Computed values

DFT-r2SCAN gives Cu2AlInF8 (space group Immm) a net magnetic moment per formula unit of 0.09 μB.
DFT-r2SCAN predicts that Li2MgAl20 intermetallic (space group I4/mmm) has a net magnetic moment per formula unit of 0.00 μB.
r2SCAN+D3 predicts that H3P2OBr3 (space group Cm) has a net magnetic moment per formula unit of 0.00 μB.
rVV10 gives rock-salt europium(II) telluride a net magnetic moment per formula unit of 6.99 μB.
TM predicts that cobalt silicide (Co5Si6) (space group Immm) (remark: another spin order may be lower) has a net magnetic moment per formula unit of 3.02 μB.
r2SCAN+U predicts that manganese iron niobium oxide (Mn2FeNbO6) (space group R3) has a net magnetic moment per formula unit of 5.0 μB.
DFT-HSE06 gives MgPH (space group Ama2) a net magnetic moment per formula unit of 0.00 μB.
r2SCAN+U predicts that Fe29InO40 (space group I-4) has a net magnetic moment per formula unit of 47.00 μB.
DFT-PBEsol predicts that InSiHSe4 (space group P2) has a net magnetic moment per formula unit of 0.00 μB.
r2SCAN+rVV10 predicts that RbK3Lu3HfO7N (space group Pmn21) has a net magnetic moment per formula unit of 0.00 μB.
DFT-PBEsol predicts that V2AlO6 (space group C2/m) (remark: another spin order may be lower) has a net magnetic moment per formula unit of 1.00 μB.
DFT-r2SCAN predicts that titanium telluride (Ti5Te4) (space group I4/m) has a net magnetic moment per formula unit of 0.00 μB.
DFT-r2SCAN gives cobalt rhodium arsenide (CoRhAs) (space group Pnma) a net magnetic moment per formula unit of 0.83 μB.
DFT-HSE06 predicts that Y6MgC3S4 (space group R-3m) has a net magnetic moment per formula unit of 0.00 μB.
vdW-DF3-opt2 predicts that CsCl-type nickel titanium has a net magnetic moment per formula unit of 0.00 μB.
DFT-r2SCAN predicts that CrWCo10 intermetallic (space group Cm) (remark: doubtful; another spin order may be lower) has a net magnetic moment per formula unit of 13.97 μB.